First-principles data

DFT (r2SCAN) gives GaZnMo₄C₂ (P6̄m2, no. 187) a Mo–C nearest-neighbor distance of 2.10 Å, a Mo–Ga nearest-neighbor distance of 2.73 Å and a Mo–Zn nearest-neighbor distance of 2.78 Å.